First-principles data

formula, symmetry, functional, result
Y₃InS, No. 63, r2SCAN, cell volume 529.0 Å³; number of atoms in the cell 20
Y₄CuZn, No. 123, r2SCAN, cell volume 155.7 Å³; number of atoms in the cell 6; volume per atom 25.94 Å³
CoPd2Ni, Pmm2, SevenNet-l3i5 (machine-learned potential), cell volume (4 atoms) 53.13 Å³
Ta₃W₃Mo₂, No. 71, r2SCAN, cell volume (Z = 2) 263.8 Å³
SnGe₃SSe₃, No. 107, r2SCAN, cell volume 376.7 Å³; number of formula units Z 2
BeZn₃SeS₃, No. 25, r2SCAN+D3(BJ), cell volume 149.0 Å³; number of formula units Z 1
Zn₂HgTe₃, No. 44, Stillinger-Weber (force field), cell volume 360.7 Å³; number of formula units Z 2
Rb₂PdF₃Cl, No. 38, PBEsol, cell volume (Z = 2) 311.5 Å³; volume per atom 22.25 Å³
SrHgSiSe₄, No. 40, r2SCAN, cell volume 780.9 Å³; number of formula units Z 4; volume per atom 27.89 Å³
Rb₂Cd₂F₄BrCl, No. 107, LDA, cell volume 437.5 Å³; number of atoms in the cell 20
HfV₂C₂, No. 5, r2SCAN, cell volume (20 atoms) 240.2 Å³
Mg₃Bi, No. 139, r2SCAN, cell volume (Z = 2) 192.8 Å³